{"formula": "RbFeNbS3", "sg": "P21/m", "xc": "r2SCAN shifted to the HSE06 gap", "computed onset above band gap [eV]": 0.14, "onset of direct absorption at 10 per μm [eV]": 0.89, "direct absorption at 589 nm [per μm]": 23, "efficiency of an ideal solar cell 0.5 μm thick by direct absorption [%]": 18.7}
{"formula": "Li4Pa3HfSe8", "sg": "R-3m", "xc": "r²SCAN", "nearest neighbours (Hf–Se) [Å]": 2.75, "nearest neighbours (Li–Se) [Å]": 2.75, "nearest neighbours (Pa–Se) [Å]": 2.90}
{"formula": "Zn5Co6Ge", "sg": "P2/m", "xc": "r²SCAN", "nearest neighbours (Co–Ge) [Å]": 2.52, "nearest neighbours (Co–Zn) [Å]": 2.53}
{"formula": "NiAs-type NiS", "xc": "revPBE", "energy of formation [eV per atom]": -0.19, "lab value": "formation enthalpy = -92.8 kJ/mol (NiAs type, 298 K)"}
{"formula": "Bi2SiSe4", "sg": "R-3m", "xc": "rev-vdW-DF2", "energy of formation [eV per atom]": -0.25}
{"formula": "monocarboaluminate (Ca4Al2(CO3)(OH)12·5H2O)", "xc": "r2SCAN+rVV10", "energy above hull [meV/atom]": 0.0, "cohesive energy [eV/atom]": 4.47, "density [g/cm³]": 2.28, "lab value": "density = 2.17 g/cm³ (monocarboaluminate)"}
{"formula": "SrCa4Ir", "sg": "Immm", "xc": "r²SCAN", "plasma frequency [eV]": 2.98, "rms Fermi velocity [×10⁵ m/s]": 4.06, "resistivity times mean free path [×10⁻¹⁶ Ω m²]": 23.8, "lowest plasma frequency [eV]": 2.45, "highest plasma frequency [eV]": 3.76, "resistivity times mean free path along best axis [×10⁻¹⁶ Ω m²]": 16.3}
{"formula": "BiZrHfP", "sg": "P-6m2", "xc": "r²SCAN", "interband ε2 (0.5 eV)": 54, "interband ε2 (0.75 eV)": 44, "interband ε2 (1 eV)": 33, "interband ε2 (1.25 eV)": 27, "interband ε2 (1.5 eV)": 22, "interband ε2 (2 eV)": 17}